crystal & symmetry & system & theory & mean linear thermal expansion coefficient at 300 K [10⁻⁶/K] & mean Grüneisen parameter at 300 K & heat capacity at constant pressure at 300 K [J/(mol K)] & entropy at 298.15 K [J/(mol K)] & experimental value \\
\hline
Ga2PN & P-4m2, no. 115 & - & PET-OMAD-S (machine-learned potential) & 4.912 & 0.763 & 81.92 & 88.40 & - \\
zinc-blende ZnSe & F-43m, no. 216 & external pressure of 2 GPa & GGA-PBE & 6.662 & 0.766 & 47.54 & 73.12 & ZnSe (F-43m) at ambient pressure: standard entropy = 16.8 cal/(mol K) (298 K); ZnSe (cubic, F-43m) at ambient pressure: linear thermal expansion coefficient = 7 10⁻⁶/K; ZnSe (sphalerite, F-43m) at ambient pressure: heat capacity = 49 J/(mol K); ZnSe (zincblende, F-43m) at ambient pressure: Grüneisen parameter = 0 (low-temperature limit, from thermal expansion) \\